amorphous Al–Si–O–N (18.8 at.% Al, 18.8 at.% Si, 56.2 at.% O and 6.2 at.% N) by r2SCAN+rVV10 (remark: a learned potential made the glass; this method failed its lab check; its conductivities tend to be low) -> Allen-Feldman thermal conductivity at 300 K 1.12 W/(m K), thermal diffusivity at 300 K 0.538 mm²/s
amorphous Si23Ag20S57 by r2SCAN+rVV10 (remark: a learned potential made the glass; this method failed its lab check; its conductivities tend to be low) -> Allen-Feldman thermal conductivity at 300 K 0.256 W/(m K), thermal diffusivity at 300 K 0.158 mm²/s
amorphous Ge49Sb19Te32 by r2SCAN+rVV10 (remark: a learned potential made the glass; this method failed its lab check; its conductivities tend to be low) -> Allen-Feldman thermal conductivity at 300 K 0.181 W/(m K), thermal diffusivity at 300 K 0.134 mm²/s
amorphous Si–Al–P–O (17.8 at.% Si, 13.3 at.% Al, 3.8 at.% P and 65.1 at.% O) by r2SCAN+rVV10 (remark: a learned potential made the glass; this method failed its lab check; its conductivities tend to be low) -> Allen-Feldman thermal conductivity at 300 K 0.959 W/(m K), thermal diffusivity at 300 K 0.505 mm²/s
amorphous Si–Y–O–N (27.9 at.% Si, 12.5 at.% Y, 29.8 at.% O and 29.8 at.% N) by r2SCAN+rVV10 (remark: a learned potential made the glass; this method failed its lab check; its conductivities tend to be low) -> Allen-Feldman thermal conductivity at 300 K 0.854 W/(m K), thermal diffusivity at 300 K 0.412 mm²/s
amorphous Zr37La31Al25Si7 oxide by r2SCAN+rVV10 (remark: a learned potential made the glass; this method failed its lab check; its conductivities tend to be low) -> Allen-Feldman thermal conductivity at 300 K 0.841 W/(m K), thermal diffusivity at 300 K 0.367 mm²/s
amorphous Sb38Se57S5 by r2SCAN+rVV10 (remark: a learned potential made the glass; this method failed its lab check; its conductivities tend to be low) -> Allen-Feldman thermal conductivity at 300 K 0.180 W/(m K), thermal diffusivity at 300 K 0.135 mm²/s
amorphous La–Hf–Nb–O (17.5 at.% La, 9.8 at.% Hf, 7.7 at.% Nb and 65 at.% O) by r2SCAN+rVV10 (remark: a learned potential made the glass; this method failed its lab check; its conductivities tend to be low) -> Allen-Feldman thermal conductivity at 300 K 0.716 W/(m K), thermal diffusivity at 300 K 0.322 mm²/s
amorphous Hf–Zr–Ba–O (20.1 at.% Hf, 11.9 at.% Zr, 2 at.% Ba and 66 at.% O) by r2SCAN+rVV10 (remark: a learned potential made the glass; this method failed its lab check; its conductivities tend to be low) -> Allen-Feldman thermal conductivity at 300 K 0.826 W/(m K), thermal diffusivity at 300 K 0.335 mm²/s
amorphous Ta45Te55 oxide by r2SCAN+rVV10 (remark: a learned potential made the glass; this method failed its lab check; its conductivities tend to be low) -> Allen-Feldman thermal conductivity at 300 K 0.546 W/(m K), thermal diffusivity at 300 K 0.267 mm²/s
amorphous Al–La–O (32.8 at.% Al, 7.2 at.% La and 60 at.% O) by r2SCAN+rVV10 (remark: a learned potential made the glass; this method failed its lab check; its conductivities tend to be low) -> Allen-Feldman thermal conductivity at 300 K 1.12 W/(m K), thermal diffusivity at 300 K 0.477 mm²/s
amorphous Sb31Te69 by r2SCAN+rVV10 (remark: a learned potential made the glass; this method failed its lab check; its conductivities tend to be low) -> Allen-Feldman thermal conductivity at 300 K 0.162 W/(m K), thermal diffusivity at 300 K 0.142 mm²/s